Computed values

| Crystal | Space group | Functional | Result |
|---|---|---|---|
| BiTi2SbO6 | Cm | vdW-DF | unit cell volume 286.1 Å³; number of formula units Z 2; volume per atom 14.31 Å³ |
| Ca4PS2Br | P2/m | r2SCAN | unit cell volume 197.3 Å³; number of formula units Z 1 |